DFT results

compound  space group  case  method  remark  result
CoPSe  P21/c  holes  r²SCAN+SOC  The undoped crystal's own electrons and holes change the coefficient by 10 μV/K or more up to 10¹⁹ per cm³ at 600 K and up to 10²⁰ at 900 K, and the second set's often at heavier doping and lower temperature too. Those values hang on the gap, and on giving electrons and holes the same relaxation time. r2SCAN usually makes a gap too narrow. HSE06 gives these bands a gap of 0.92 eV  (S²σ/τ)_max at T = 300 K 5.6 ×10¹⁰ W/(m K² s); (S²σ/τ)_max at T = 600 K 15 ×10¹⁰ W/(m K² s); (S²σ/τ)_max at T = 900 K 25 ×10¹⁰ W/(m K² s)
orthorhombic CaCl2  Pnnm  holes  HSE06+SOC  -  (S²σ/τ)_max at T = 300 K 18 ×10¹⁰ W/(m K² s); (S²σ/τ)_max at T = 600 K 34 ×10¹⁰ W/(m K² s); (S²σ/τ)_max at T = 900 K 38 ×10¹⁰ W/(m K² s)
Nb$_{3}$S$_{5}$  P1, No. 1  conduction-band electrons  HSE06+SOC  -  (S²σ/τ)_max at T = 300 K 2.9 ×10¹⁰ W/(m K² s); (S²σ/τ)_max at T = 600 K 1.2 ×10¹⁰ W/(m K² s); (S²σ/τ)_max at T = 900 K 0.051 ×10¹⁰ W/(m K² s)
ordered GeTe$_{0.8}$Se$_{0.2}$  I4/mmm, No. 139  p-type carriers  HSE06+SOC  -  peak relaxation-time-normalized power factor at 300 K with S at least 100 μV K⁻¹ in absolute value 31 ×10¹⁰ W/(m K² s)
ThGeO4  I41/amd  electrons  r²SCAN+SOC  -  (S²σ/τ)_max at T = 300 K 3.1 ×10¹⁰ W/(m K² s); (S²σ/τ)_max at T = 600 K 8.4 ×10¹⁰ W/(m K² s); (S²σ/τ)_max at T = 900 K 15 ×10¹⁰ W/(m K² s)
ordered CdTe$_{0.5}$S$_{0.5}$  I-42d, No. 122  p-type carriers  r²SCAN+SOC  -  peak relaxation-time-normalized power factor at 300 K with S at least 100 μV K⁻¹ in absolute value 6.2 ×10¹⁰ W/(m K² s)
magnesium telluromolybdate  P2$_{1}$2$_{1}$2, No. 18  p-type carriers  r²SCAN+SOC  -  (S²σ/τ)_max at T = 300 K 21 ×10¹⁰ W/(m K² s); (S²σ/τ)_max at T = 600 K 27 ×10¹⁰ W/(m K² s); (S²σ/τ)_max at T = 900 K 27 ×10¹⁰ W/(m K² s)
GeO$_{3}$Sn  R-3, No. 148  p-type carriers  HSE06+SOC  -  (S²σ/τ)_max at T = 300 K 3.0 ×10¹⁰ W/(m K² s); (S²σ/τ)_max at T = 600 K 8.1 ×10¹⁰ W/(m K² s); (S²σ/τ)_max at T = 900 K 15 ×10¹⁰ W/(m K² s)
D022 niobium trialuminide  -  p-type carriers  HSE06+SOC  -  (S²σ/τ)_max at T = 300 K 7.3 ×10¹⁰ W/(m K² s); (S²σ/τ)_max at T = 600 K 12 ×10¹⁰ W/(m K² s); (S²σ/τ)_max at T = 900 K 18 ×10¹⁰ W/(m K² s)
Ag$_{2}$GeTe$_{4}$Zn  I-4, No. 82  p-type carriers  r²SCAN+SOC  The undoped crystal's own electrons and holes change the coefficient by 10 μV/K or more up to 10¹⁹ per cm³ at 600 K and up to 10¹⁹ at 900 K, and the second set's often at heavier doping and lower temperature too. Those values, of which some even have their sign reversed, hang on the gap, and on giving electrons and holes the same relaxation time. r2SCAN usually makes a gap too narrow. HSE06 gives these bands a gap of 0.72 eV  (S²σ/τ)_max at T = 300 K 4.9 ×10¹⁰ W/(m K² s); (S²σ/τ)_max at T = 600 K 16 ×10¹⁰ W/(m K² s); (S²σ/τ)_max at T = 900 K 30 ×10¹⁰ W/(m K² s)
GeO$_{5}$Sc$_{2}$  C2/c, No. 15  conduction-band electrons  HSE06+SOC  -  (S²σ/τ)_max at T = 300 K 3.3 ×10¹⁰ W/(m K² s)
Cu$_{2}$Se$_{2}$TeZr  C2/m, No. 12  p-type carriers  HSE06+SOC  -  (S²σ/τ)_max at T = 300 K 5.6 ×10¹⁰ W/(m K² s); (S²σ/τ)_max at T = 600 K 11 ×10¹⁰ W/(m K² s); (S²σ/τ)_max at T = 900 K 16 ×10¹⁰ W/(m K² s)